Computed values

At the r²SCAN level, TaMnFe4 [F-43m] shows an EFG V_zz (Ta) of 0.00 ×10²¹ V/m², an EFG V_zz (Mn) of 0.00 ×10²¹ V/m², an EFG V_zz (Fe) of -5.99 ×10²¹ V/m² and a quadrupole asymmetry parameter for iron of 0.00.

According to r²SCAN+rVV10, PtRb2TeS [#44] has an EFG V_zz (S) of -9.83 ×10²¹ V/m², a quadrupole asymmetry parameter for sulfur of 0.61, an absolute value of eQV_zz/h at the sulfur nucleus of 16.5 MHz and a highest NQR transition frequency for S of 8.74 MHz.

According to r²SCAN, Ag4Mg [#71] has an EFG V_zz (Mg) of -0.10 ×10²¹ V/m², a quadrupole asymmetry parameter for magnesium of 0.10, an absolute value of eQV_zz/h at the magnesium nucleus of 0.469 MHz and a highest NQR transition frequency for Mg of 0.140 MHz.

At the r²SCAN level, Fe2CrV5 [#139] shows an EFG V_zz (Cr) of 2.18 ×10²¹ V/m², a quadrupole asymmetry parameter for chromium of 0.00, an absolute value of eQV_zz/h at the chromium nucleus of 7.89 MHz, a highest NQR transition frequency for Cr of 3.95 MHz, an EFG V_zz (Fe) of -3.05 ×10²¹ V/m² and a quadrupole asymmetry parameter for iron of 0.00.

According to r²SCAN, CsCO [I4/mmm] has an EFG V_zz (Cs) of 4.10 ×10²¹ V/m², a quadrupole asymmetry parameter for cesium of 0.00, an absolute value of eQV_zz/h at the cesium nucleus of 0.340 MHz, a highest NQR transition frequency for Cs of 0.073 MHz, an EFG V_zz (C) of 0.56 ×10²¹ V/m² and a quadrupole asymmetry parameter for carbon of 0.00.

At the r²SCAN level, PdHgRb2F6 [#225] shows an EFG V_zz (Rb) of -0.089 ×10²¹ V/m², a quadrupole asymmetry parameter for rubidium of 0.00, an absolute value of eQV_zz/h at the rubidium nucleus of 0.288 MHz, a highest NQR transition frequency for Rb of 0.144 MHz, an EFG V_zz (F) of 13.3 ×10²¹ V/m² and a quadrupole asymmetry parameter for fluorine of 0.00.

According to r²SCAN+rVV10, SnRb2I2Cl2 [#139] has an EFG V_zz (I) of 17.4 ×10²¹ V/m², a quadrupole asymmetry parameter for iodine of 0.00, an absolute value of eQV_zz/h at the iodine nucleus of 290 MHz, a highest NQR transition frequency for I of 86.9 MHz, an EFG V_zz (Cl) of 9.43 ×10²¹ V/m² and a quadrupole asymmetry parameter for chlorine of 0.25.

According to r²SCAN+rVV10, AgIn5Te4Se4 [P-42m] has an EFG V_zz (Ag) of -1.21 ×10²¹ V/m², a quadrupole asymmetry parameter for silver of 0.00, an EFG V_zz (Te) of -39.5 ×10²¹ V/m², a quadrupole asymmetry parameter for tellurium of 0.22, an EFG V_zz (Se) of -16.1 ×10²¹ V/m² and a quadrupole asymmetry parameter for selenium of 0.02.

According to r²SCAN+U, NpPbKCl6 [#163] has an EFG V_zz (K) of 0.28 ×10²¹ V/m², a quadrupole asymmetry parameter for potassium of 0.00, an absolute value of eQV_zz/h at the potassium nucleus of 0.410 MHz, a highest NQR transition frequency for K of 0.205 MHz, an EFG V_zz (Pb) of 3.84 ×10²¹ V/m² and a quadrupole asymmetry parameter for lead of 0.00.

According to r²SCAN+rVV10, Hg2CsCl5 [#11] has an EFG V_zz (Cs) of 1.34 ×10²¹ V/m², a quadrupole asymmetry parameter for cesium of 0.09, an absolute value of eQV_zz/h at the cesium nucleus of 0.111 MHz and a highest NQR transition frequency for Cs of 0.024 MHz.

At the r²SCAN level, HfMgSc6 [#123] shows an EFG V_zz (Mg) of 0.54 ×10²¹ V/m², a quadrupole asymmetry parameter for magnesium of 0.00, an absolute value of eQV_zz/h at the magnesium nucleus of 2.61 MHz, a highest NQR transition frequency for Mg of 0.783 MHz, an EFG V_zz (Hf) of 3.62 ×10²¹ V/m² and a quadrupole asymmetry parameter for hafnium of 0.00.

According to r²SCAN, RhCoCr [#63] has an EFG V_zz (Cr) of 0.79 ×10²¹ V/m², a quadrupole asymmetry parameter for chromium of 0.94, an absolute value of eQV_zz/h at the chromium nucleus of 2.88 MHz, a highest NQR transition frequency for Cr of 1.64 MHz, an EFG V_zz (Co) of 1.46 ×10²¹ V/m² and a quadrupole asymmetry parameter for cobalt of 0.32.

According to r²SCAN, EuScB2O6 [#148] has an EFG V_zz (Sc) of -1.66 ×10²¹ V/m², a quadrupole asymmetry parameter for scandium of 0.04, an absolute value of eQV_zz/h at the scandium nucleus of 8.83 MHz, a highest NQR transition frequency for Sc of 1.89 MHz, an EFG V_zz (B) of 2.73 ×10²¹ V/m² and a quadrupole asymmetry parameter for boron of 0.01.

According to r²SCAN, CaAsO3 [Cmcm] has an EFG V_zz (Ca) of 1.47 ×10²¹ V/m², a quadrupole asymmetry parameter for calcium of 0.47, an absolute value of eQV_zz/h at the calcium nucleus of 1.45 MHz, a highest NQR transition frequency for Ca of 0.303 MHz, an EFG V_zz (As) of 14.2 ×10²¹ V/m² and a quadrupole asymmetry parameter for arsenic of 0.97.

According to r²SCAN+rVV10, Ca2Ba2Sb2S [#139] has an EFG V_zz (S) of 1.74 ×10²¹ V/m², a quadrupole asymmetry parameter for sulfur of 0.00, an absolute value of eQV_zz/h at the sulfur nucleus of 2.93 MHz and a highest NQR transition frequency for S of 1.46 MHz.

At the r²SCAN level, Ga2Pt3Y [#191] shows an EFG V_zz (Ga) of -8.25 ×10²¹ V/m², a quadrupole asymmetry parameter for gallium of 0.00, an absolute value of eQV_zz/h at the gallium nucleus of 34.1 MHz and a highest NQR transition frequency for Ga of 17.1 MHz.